Task: estimate the r2SCAN result for Au5In2 (C2/c, monoclinic).
Answer: minimum Au–In interatomic distance 2.83 Å

Q: What does r2SCAN give for Ca2P2Pd (C2/m, monoclinic)?
A: The NN P–P separation is 2.26 Å, the minimum Pd–P interatomic distance is 2.42 Å and the minimum Ca–P interatomic distance is 2.87 Å.

Task: estimate the r2SCAN result for Co8V5 (R-3m, rhombohedral).
Answer: NN Co–Co separation 2.26 Å, minimum V–Co interatomic distance 2.35 Å and NN V–V separation 2.47 Å

Q: What does r2SCAN give for CaGeNi (P2_1/c, monoclinic)?
A: The minimum Ni–Ge interatomic distance is 2.28 Å and the minimum Ca–Ni interatomic distance is 2.82 Å.

Task: estimate the r²SCAN+rVV10 result for C8H6ClN3O (P-1, triclinic).
Answer: minimum H–N interatomic distance 1.03 Å, minimum C–H interatomic distance 1.08 Å, minimum C–O interatomic distance 1.24 Å, minimum C–N interatomic distance 1.30 Å, NN C–C separation 1.38 Å and NN N–N separation 1.38 Å

Task: estimate the r2SCAN result for BaLaZn2 (P4/mmm).
Answer: minimum La–Zn interatomic distance 3.20 Å and minimum Ba–Zn interatomic distance 3.59 Å

Q: What does r²SCAN+rVV10 give for Ge2HgS2 (R-3m, rhombohedral)?
A: The minimum Ge–S interatomic distance is 2.41 Å and the NN Hg–Hg separation is 3.58 Å.

Task: estimate the r2SCAN result for CaGa3Ni2 (Cmcm, orthorhombic).
Answer: minimum Ni–Ga interatomic distance 2.36 Å and minimum Ca–Ga interatomic distance 3.09 Å